La<sub>2</sub>CoIr in Amm2, no. 38 by DFT (r2SCAN) → C<sub>11</sub> 94.6 GPa, C<sub>12</sub> 52.0 GPa, C<sub>13</sub> 41.4 GPa, C<sub>22</sub> 98.7 GPa, C<sub>23</sub> 42.9 GPa, C<sub>33</sub> 67.2 GPa
Ba2NiSn6 in P-3m1 by DFT (r2SCAN) → C<sub>11</sub> 46.2 GPa, C<sub>12</sub> 16.8 GPa, C<sub>13</sub> 22.4 GPa, C<sub>33</sub> 90.3 GPa, C<sub>44</sub> 21.2 GPa, C<sub>14</sub> 1.1 GPa
Fe<sub>2</sub>Pd<sub>8</sub>Au in C2/m, no. 12 by DFT (r2SCAN) → C<sub>44</sub> 80.2 GPa, C<sub>55</sub> 39.9 GPa, C<sub>66</sub> 81.7 GPa, C<sub>15</sub> -15.8 GPa, C<sub>25</sub> 4.7 GPa, C<sub>35</sub> 15.7 GPa
La<sub>2</sub>Mg<sub>4</sub>RuPt in Amm2, no. 38 by DFT (r2SCAN) → C<sub>44</sub> 22.1 GPa, C<sub>55</sub> 28.7 GPa, C<sub>66</sub> 44.9 GPa
Fe<sub>3</sub>TiV<sub>2</sub>(PO<sub>4</sub>)<sub>6</sub> in P1, no. 1 by r²SCAN+U → C<sub>24</sub> -12.5 GPa, C<sub>25</sub> 1.2 GPa, C<sub>26</sub> -20.4 GPa, C<sub>34</sub> -12.0 GPa, C<sub>35</sub> -19.6 GPa, C<sub>36</sub> -3.3 GPa
BaAuSbTe3 in P21/m by r²SCAN+rVV10 → C<sub>46</sub> 0.1 GPa
YSc<sub>4</sub>Ag<sub>5</sub> in P4/mmm, no. 123 by DFT (r2SCAN) → C<sub>11</sub> 115 GPa, C<sub>12</sub> 70.1 GPa, C<sub>13</sub> 69.0 GPa, C<sub>33</sub> 120 GPa, C<sub>44</sub> 42.1 GPa, C<sub>66</sub> 44.2 GPa
Ba2Zn3GaSn4 in P-4m2 by DFT (r2SCAN) → C<sub>11</sub> 65.7 GPa, C<sub>12</sub> 48.1 GPa, C<sub>13</sub> 33.2 GPa, C<sub>33</sub> 84.8 GPa, C<sub>44</sub> 38.9 GPa, C<sub>66</sub> 29.0 GPa
Sc<sub>3</sub>MoC<sub>3</sub> in Cmcm, no. 63 by DFT (r2SCAN) → C<sub>44</sub> 76.0 GPa, C<sub>55</sub> 65.8 GPa, C<sub>66</sub> 107 GPa
CoZn<sub>13</sub> in C2/m, no. 12 by DFT (r2SCAN) → C<sub>46</sub> -2.3 GPa
Sc<sub>4</sub>Rh<sub>2</sub>CuGa in R-3m, no. 166 by DFT (r2SCAN) → C<sub>11</sub> 182 GPa, C<sub>12</sub> 91.2 GPa, C<sub>13</sub> 83.7 GPa, C<sub>33</sub> 184 GPa, C<sub>44</sub> 38.4 GPa, C<sub>14</sub> -8.8 GPa
CuMn4O8 in C2/m by r²SCAN+U → C<sub>44</sub> 95.6 GPa, C<sub>55</sub> 19.1 GPa, C<sub>66</sub> 30.0 GPa, C<sub>15</sub> -23.9 GPa, C<sub>25</sub> -7.3 GPa, C<sub>35</sub> 10.9 GPa
Gd3YO6 in R-3 by DFT (r2SCAN) → C<sub>11</sub> 231 GPa, C<sub>12</sub> 87.8 GPa, C<sub>13</sub> 113 GPa, C<sub>33</sub> 192 GPa, C<sub>44</sub> 57.7 GPa, C<sub>14</sub> -0.5 GPa
Rb<sub>2</sub>GeSe<sub>3</sub> in C2/m, no. 12 by r²SCAN+rVV10 (remark: elastically unstable) → C<sub>11</sub> 28.6 GPa, C<sub>12</sub> 3.5 GPa, C<sub>13</sub> 13.2 GPa, C<sub>22</sub> 42.6 GPa, C<sub>23</sub> 7.3 GPa, C<sub>33</sub> 37.9 GPa
Ti2Rh9Cu in P4/mmm by DFT (r2SCAN) → C<sub>11</sub> 355 GPa, C<sub>12</sub> 196 GPa, C<sub>13</sub> 193 GPa, C<sub>33</sub> 362 GPa, C<sub>44</sub> 159 GPa, C<sub>66</sub> 170 GPa
ordered PdSn<sub>0.75</sub>Ge<sub>0.25</sub> in Pm, no. 6 by DFT (r2SCAN) → C<sub>11</sub> 157 GPa, C<sub>12</sub> 118 GPa, C<sub>13</sub> 91.5 GPa, C<sub>22</sub> 138 GPa, C<sub>23</sub> 96.0 GPa, C<sub>33</sub> 134 GPa